Calculated properties

CaBe2Sb2 [P-3m1]; GW (G₀W₀@PBE); calculated Eg (direct) 1.923 eV
GaAl2PSb2 [Cm]; DFT-PBEsol; ΔHf -0.22 eV atom⁻¹